Simulation summary

## melt-quenched amorphous SiO2-Y2O3 (molar ratio 75:25)
r²SCAN+rVV10 results
remark: a learned potential made the glass
clamped-ion relative permittivity: 2.89
static relative permittivity: 9.07

## melt-quenched amorphous La2O3-TiO2-SiO2 (molar ratio 24.2:46:29.8)
r²SCAN+rVV10 results
remark: a learned potential made the glass
clamped-ion relative permittivity: 4.00
static relative permittivity: 18.9